In3Ga2AlN6 (P3m1, No. 156) was studied in PBEsol, where its cell volume V (12 atoms) equals 158.8 Å³.
Rb2I2BrCl3 (R3m, No. 160) was studied in r2SCAN, where its cell volume V (hexagonal axes) equals 839.2 Å³ and its number of atoms in the cell equals 24.
TaWV2S8 (P3m1) was studied in rVV10, where its cell volume V (12 atoms) equals 224.0 Å³ and its volume per atom equals 18.66 Å³.
Within r2SCAN, BaSrAl4S4Se4 (C222, No. 21) is found to have a cell volume V of 743.6 Å³ and a number of formula units Z of 2.
Mg5Se3S2 (I4/mmm) was studied in r²SCAN+rVV10, where its cell volume V equals 466.8 Å³ and its number of atoms in the cell equals 20.
Be2ZnCdO4 (Pm, No. 6) was studied in PBEsol, where its cell volume V equals 78.11 Å³, its number of atoms in the cell equals 8 and its volume per atom equals 9.764 Å³.
Within PBE, BiVO4 (bismuth vanadate) (Cmmm, No. 65) is found to have a cell volume V of 157.6 Å³, a number of atoms in the cell of 12 and a volume per atom of 13.14 Å³.
Within r²SCAN+rVV10, C10H6N2O6Re2 (P2_1/m, No. 11) is found to have a cell volume V (Z = 2) of 653.1 Å³.
Within r2SCAN, BiCu3S4 (Pmn2_1, No. 31) is found to have a cell volume V (Z = 2) of 322.6 Å³ and a volume per atom of 20.16 Å³.
TlInRuH6 (P312) was studied in HSE06, where its cell volume V (9 atoms) equals 115.0 Å³.
Within PBEsol, ferroselite (iron diselenide) is found to have a cell volume V of 95.49 Å³, a number of atoms in the cell of 6 and a volume per atom of 15.92 Å³.
Within r²SCAN+rVV10, AcSb (Fm-3m) is found to have a cell volume V of 310.6 Å³ and a number of formula units Z of 4.
BeCO3 (beryllium carbonate) (Ama2, No. 40) was studied in r2SCAN, where its cell volume V (20 atoms) equals 206.6 Å³.
WCr4Pt (F-43m, No. 216) was studied in r2SCAN, where its cell volume V equals 304.8 Å³ and its number of atoms in the cell equals 24.
Within r2SCAN, Gd11Ni4In9 (Cmmm, No. 65) is found to have a cell volume V of 1160 Å³ and a number of formula units Z of 2.
Within PBEsol, Ga2Al3PBi4 (R3m, No. 160) is found to have a cell volume V (hexagonal axes) of 878.2 Å³ and a number of atoms in the cell of 30.
Mg3ZnSi2O8 (Cm, No. 8) was studied in rigid-ion Morse (force field), where its cell volume V equals 254.7 Å³, its number of formula units Z equals 2 and its volume per atom equals 9.096 Å³.
LaC6 (Pm-3m, No. 221) was studied in PBEsol, where its cell volume V (Z = 1) equals 66.82 Å³.
Within r²SCAN+rVV10, Ba2AgO2I2 (I4/mmm) is found to have a cell volume V of 365.5 Å³ and a number of formula units Z of 2.
Within r2SCAN, Au4CuIn2Sn (Pmm2, No. 25) is found to have a cell volume V (8 atoms) of 160.0 Å³.
A15 Nb3Si (Pm-3n) was studied in PBEsol, where its cell volume V equals 129.5 Å³ and its number of atoms in the cell equals 8.
AgCu (P6_3/mmc, No. 194) was studied in LDA, where its cell volume V equals 62.70 Å³ and its number of formula units Z equals 2.
Ba2CuPtO6 (P-3m1, No. 164) was studied in r2SCAN, where its cell volume V equals 143.7 Å³, its number of formula units Z equals 1 and its volume per atom equals 14.37 Å³.
GaAlAsSb (C2/m, No. 12) was studied in PBEsol, where its cell volume V equals 162.5 Å³ and its number of formula units Z equals 2.